r²SCAN run on IrPb2TlO8 (Cmmm) finished: energy above hull = 59 meV/atom, cohesive energy = 3.98 eV/atom, states at Fermi level = 0.06 per eV per atom, unenhanced Sommerfeld coefficient = 1.6 mJ/(mol K²), density = 9.73 g/cm³, formation energy with spin-orbit coupling = -0.811 eV/atom
r²SCAN run on IrNi6Fe5 (Immm) finished: energy above hull = 32 meV/atom, cohesive energy = 4.97 eV/atom, states at Fermi level = 0.59 per eV per atom, unenhanced Sommerfeld coefficient = 16.7 mJ/(mol K²), density = 9.94 g/cm³, formation energy with spin-orbit coupling = -0.109 eV/atom
r²SCAN run on RuZr2Si2 (C2/m) finished: energy above hull = 19 meV/atom, cohesive energy = 6.37 eV/atom, states at Fermi level = 0.40 per eV per atom, unenhanced Sommerfeld coefficient = 4.75 mJ/(mol K²), density = 6.65 g/cm³
r²SCAN run on Rh3BiTe5 (P2/m) finished: energy above hull = 21 meV/atom, cohesive energy = 3.76 eV/atom, states at Fermi level = 0.55 per eV per atom, unenhanced Sommerfeld coefficient = 11.79 mJ/(mol K²), density = 8.78 g/cm³, formation energy with spin-orbit coupling = -0.413 eV/atom
r²SCAN run on InRh6Mn5 (Immm) finished: energy above hull = 6 meV/atom, cohesive energy = 4.71 eV/atom, states at Fermi level = 0.59 per eV per atom, unenhanced Sommerfeld coefficient = 16.6 mJ/(mol K²), density = 9.66 g/cm³
r²SCAN run on Y2FeAl8 (P4/mmm) finished: energy above hull = 36 meV/atom, cohesive energy = 4.17 eV/atom, states at Fermi level = 0.29 per eV per atom, unenhanced Sommerfeld coefficient = 7.6 mJ/(mol K²), density = 3.76 g/cm³
r²SCAN run on RuNb4Ta5 (P4/mmm) finished: energy above hull = 39 meV/atom, cohesive energy = 7.29 eV/atom, states at Fermi level = 1.02 per eV per atom, unenhanced Sommerfeld coefficient = 24.2 mJ/(mol K²), density = 13.06 g/cm³, formation energy with spin-orbit coupling = -0.113 eV/atom
r²SCAN run on Mg4YLa3 (P4/mmm) finished: energy above hull = 4 meV/atom, cohesive energy = 2.96 eV/atom, states at Fermi level = 0.85 per eV per atom, unenhanced Sommerfeld coefficient = 16.08 mJ/(mol K²), density = 4.10 g/cm³
r²SCAN+rVV10 run on PdCa3Ba (I4mm) finished: energy above hull = 44 meV/atom, cohesive energy = 2.94 eV/atom, states at Fermi level = 0.74 per eV per atom, unenhanced Sommerfeld coefficient = 8.70 mJ/(mol K²), density = 3.09 g/cm³
r²SCAN run on InCu2Mg2 (C2/m) finished: energy above hull = 31 meV/atom, cohesive energy = 2.82 eV/atom, states at Fermi level = 0.27 per eV per atom, unenhanced Sommerfeld coefficient = 3.15 mJ/(mol K²), density = 5.49 g/cm³
r²SCAN+U run on CeV2F8 (C2/m) finished: energy above hull = 119 meV/atom, states at Fermi level = 0.36 per eV per atom, unenhanced Sommerfeld coefficient = 9.3 mJ/(mol K²), density = 4.40 g/cm³
r²SCAN run on ZrMnRh2 (P4/mmm) finished: energy above hull = 0.0 meV/atom, cohesive energy = 5.72 eV/atom, states at Fermi level = 0.27 per eV per atom, unenhanced Sommerfeld coefficient = 2.56 mJ/(mol K²), density = 9.26 g/cm³